compound & symmetry & case & functional & result \\
\hline
SnGeO$_{4}$ & No. 65 & vacancy on the Ge sublattice (VGe), at the chemical potential limit most favorable to the defect & r2SCAN with HSE06 band edges & E$_{form}$ at the VBM (q = +2) 6.18 eV; E$_{form}$ at the VBM (q = 0) 8.06 eV; E$_{form}$ at the VBM (q = -3) 13.84 eV; E$_{form}$ at the VBM (q = -4) 16.36 eV \\
CaRhSn & No. 62 & - & r2SCAN meta-GGA & shear modulus 26.6 GPa; Young's modulus of elasticity 72.3 GPa; Poisson ratio 0.36; calculated density 6.66 g/cm^3; bulk modulus −V(∂P/∂V) 81.2 GPa; elastic anisotropy index Aᵁ 0.57 \\